- NbMnRuIr (F-43m, cubic): HSE12s unit cell volume 240.2 Å³, number of formula units Z 4
- PtAl4 (Ccce, orthorhombic): PBEsol unit cell volume 347.9 Å³, number of atoms in the cell 20
- Sr5Ca2 (C2/m, monoclinic): PBEsol unit cell volume 678.8 Å³, number of formula units Z 2, volume per atom 48.48 Å³
- In5N4P (R3m): r2SCAN unit cell volume (hexagonal axes, Z = 3) 521.4 Å³, volume per atom 17.38 Å³
- SrGe2Te3 (P-3m1, trigonal): PET-OMat-S (machine-learned potential) unit cell volume 185.3 Å³, number of atoms in the cell 6
- In3GaPAs3 (Cm): HSE06 unit cell volume 421.2 Å³, number of formula units Z 2, volume per atom 26.33 Å³
- Sc2IrCoGa4 (Amm2, orthorhombic): MACE-MPA-0 (machine-learned potential) unit cell volume (Z = 2) 258.4 Å³, volume per atom 16.15 Å³
- NbMo3S7Se (P3m1, trigonal): rVV10 unit cell volume 230.8 Å³, number of formula units Z 1